First-principles data

formula; space group; system; method; remark; result
C2H5N5; P3_1, No. 144; -; r2SCAN+rVV10 shifted to the HSE06 gap; -; "optical absorption edge at 1 μm⁻¹ (direct transitions only) 6.76 eV; calculated excess of the optical onset over the energy gap 0.05 eV; optical absorption edge at 10 μm⁻¹ (direct transitions only) 6.78 eV; direct absorption coefficient at 589 nm 0.00 per μm; limiting efficiency of a 0.5-micrometre-thick solar cell based on the direct absorption spectrum 0.0 %"
ZnSiO2; P-6m2, No. 187; -; r²SCAN; -; V/N 17 Å^3/atom
CoPtSe4; C2/m; -; r2SCAN+rVV10; -; "partial DOS of Co 3d states at E_F per eV and Co atom 0.35; partial DOS of Pt 5d states at E_F per eV and Pt atom 0.094; partial DOS of Se 4p states at E_F per eV and Se atom 0.23"
CsRb2ZnCl5; I4/mcm, No. 140; -; r2SCAN+rVV10; -; "m_e* (DOS) 0.46 m_e; conduction band effective density of states N_c at room temperature 7.8e+18 cm^-3; CB1–CB2 separation 1.26 eV; effective mass (holes) 3.4 m_e; density of states effective mass of holes 6.9 m_e; effective DOS N_v (T = 300 K) 4.5e+20 cm^-3"
LaPtAu; Pmma, No. 51; -; r²SCAN; -; "unscreened intraband plasma energy 3.30 eV; lowest principal unscreened plasma frequency 3.23 eV; lowest plasmon energy 11.36 eV; −ε_1/ε_2 at 633 nm 0.01; solar energy absorption of an opaque layer 47 %; visible light transmission (VLT) through a 10 nm film 35 %"
Al2BP3; P3m1, No. 156; at 6 GPa; r²SCAN; -; V/N 17 Å^3/atom
La3InSe6; Cmc2_1, No. 36; -; r2SCAN+rVV10; -; "ratio of bulk modulus to shear modulus 2.41; P-wave velocity V_P 3.80 km s⁻¹; shear wave velocity 1.96 km s⁻¹; v_m 2.20 km s⁻¹; θ_D 211 K; minimal lattice thermal conductivity (k_min) 0.45 W/m·K"
Ag3TaSe4; P-43m; -; PET-MAD-S 1.6+D3(BJ) (machine-learned potential); -; "lowest zone-center optical phonon frequency (negative if imaginary) 31.18 cm^-1; mean κ_lat (T = 300 K) 0.607 W/m·K; mean κ_lat of the monoisotopic crystal at room temperature 0.608 W/m·K"
PrCd(110) (Pm-3m) on LaAlO3(10-14) (R-3c); -; -; r2SCAN+rVV10 with HSE06 band edges; "this method failed a lab check: a barrier's change between two metals on one substrate; 4f levels left out"; "n-type barrier height 0.798 eV; p-type barrier height 4.45 eV"
NiRh2Te4; C2/m, No. 12; -; HSE06; -; calculated energy gap 0.0 eV
BaGeS3; P2_1/c, No. 14; -; r2SCAN+rVV10; -; ΔE_f -1.3 eV atom⁻¹
Fr3RbTe2; P-4m2, No. 115; -; r2SCAN+rVV10 shifted to the HSE06 gap; -; "refractive index in the long-wavelength limit 1.96; ion-clamped dielectric constant 3.83; refractive index at 589 nm 2.10; birefringence Δn at long wavelengths 0.001; 589 nm birefringence 0.002; optical absorption edge at 1 μm⁻¹ (direct transitions only) 2.70 eV"
C15H15FN2OS; Cc, No. 9; -; HSE06; -; calculated energy gap 3.3 eV
SnP7; P21/c; -; r²SCAN; -; "effective electron mass at 8° to the a direction 0.56 m_e; electron effective mass along [010] 0.66 m_e; m_e* at 8° from the ab-plane normal 1.4 m_e"
CeCuOSe; P4/nmm, No. 129; -; MACE-MPA-0 (machine-learned potential); -; K_0 72 GPa
Mg2NbRh4In; P4/mmm; -; r²SCAN; -; bulk resistivity times mean free path along the axis where the product is largest 29.4 ×10⁻¹⁶ Ω m²